Computed values

r2SCAN run on half-Heusler MgNiBi [F-43m], (331) surface, no spin finished: surface energy = 0.95 J/m²
revPBE run on hexagonal MoWTe₄ [P6̄m2] (remark: doubtful) finished: hole mass (harmonic mean over directions) = 0.544 m_e
HSE06 run on tetragonal CeCl₂F₆ [I4̄2m] finished: calculated band gap = 1.82 eV
PBEsol+DMFT at 600 K, paramagnetic run on monoclinic MnB₂O₄ [C2/c], double counting: following, kelvin: 600 finished: gap of the paramagnet by DMFT = 5.9 eV, paramagnet's largest lasting local moment along one axis by DMFT = 4.9 μB, largest instantaneous local moment along one axis by DMFT = 4.89 μB
PET-OMat-S (machine-learned potential) run on tetragonal Sb₂AlP₃ [I4̄m2] finished: lowest optical phonon at the zone centre (negative if imaginary) = 21.29 cm⁻¹
PET-OMat-S (machine-learned potential) run on TaNbN2 [Imm2], (100) surface, 5.9 Å film finished: surface energy = 2.64 J/m²
r2SCAN run on monoclinic Li₃YB₂O₆ [P2₁/c] (remark: without LO-TO splitting) finished: top optical phonon = 1322 cm⁻¹
HSE06 run on Li4MgAs2 [R3m] finished: calculated least direct gap = 2.30 eV